Calculated properties

| Crystal | Symmetry | System | Functional | Remark | Result |
|---|---|---|---|---|---|
| Er(OH)$_2$Cl | No. 11 | free carriers (electrons) | r2SCAN + SOC | - | Seebeck coefficient at 300 K (doping 1e+18 per cm³) -499 μV/K; Seebeck coefficient at 300 K (doping 1e+19 per cm³) -303 μV/K; Seebeck coefficient at 300 K (doping 1e+20 per cm³) -129 μV/K; Seebeck coefficient at 300 K (doping 1e+21 per cm³) -40 μV/K |
| MgGeP2 | I-42d | Al on Mg's site, in the growth that favours it most | r2SCAN with HSE06 band edges | further charges may be stable | formation energy with Fermi level in mid gap 0.44 eV |